Computed values

When PdNa$_2$C$_2$ [Pnnm] is calculated with r²SCAN, the cell volume is 181.9 Å³ and the number of atoms in the cell is 10.
When RuMoSi [F-43m] is calculated with PET-OMat-S (machine-learned potential), the unit cell volume (12 atoms) is 195.7 Å³.
When MoZrC$_2$ [R3m] is calculated with BLYP, the cell volume V (hexagonal axes) is 146.1 Å³ and the number of atoms in the cell is 12.
When Hf$_4$TiTaSi$_4$ [P4/m] is calculated with r²SCAN, the unit cell volume (Z = 1) is 171.0 Å³ and the volume per atom is 17.10 Å³.
We ran SG4 on GaPtMg$_2$O$_6$ [R3] and found that its cell volume V (hexagonal axes) is 306.5 Å³, its number of formula units Z is 3 and its volume per atom is 10.22 Å³.
When L11 PtCu [R-3m] is calculated with PET-MAD-S 1.6 (machine-learned potential), the unit cell volume (hexagonal axes) is 81.62 Å³, the number of atoms in the cell is 6 and the volume per atom is 13.60 Å³.
When RuNiSrGe$_2$ [I-4m2] is calculated with HISS, the unit cell volume is 181.7 Å³ and the number of formula units Z is 2.
When NaAsSe$_2$ [R-3m] is calculated with r²SCAN, the volume of the conventional unit cell (hexagonal axes) is 276.6 Å³ and the number of atoms in the cell is 12.
When AlGa$_5$P$_3$As$_3$ [Pm] is calculated with PET-MAD-S 1.6 (machine-learned potential), the cell volume is 258.4 Å³ and the number of atoms in the cell is 12.
We ran r2SCAN+U on KFeF3 [Ibam] and found that its volume of the conventional unit cell (Z = 4) is 279.6 Å³.
We ran r²SCAN on Li2CaCl2Br2 [Cmmm] and found that its cell volume V is 336.5 Å³ and its number of atoms in the cell is 14.
We ran MACE-MPA-0 (machine-learned potential) on Ir$_2$MoZrSi$_2$ [Pmn2$_1$] and found that its unit cell volume (Z = 2) is 181.2 Å³ and its volume per atom is 15.10 Å³.
When rock-salt CsBr [Fm-3m] is calculated with PBE+D3(BJ), the unit cell volume is 383.4 Å³ and the number of atoms in the cell is 8.
When MnHAsO3 [C2/m] is calculated with r2SCAN+U, the volume of the unit cell is 321.6 Å³ and the number of atoms in the cell is 24.
When NiPt$_7$Ge$_3$Si$_5$ [Pm] is calculated with MACE-MPA-0 (machine-learned potential), the volume of the unit cell (Z = 1) is 247.2 Å³.
When La16Al13 [P-62m] is calculated with r²SCAN, the unit cell volume is 820.4 Å³ and the number of formula units Z is 1.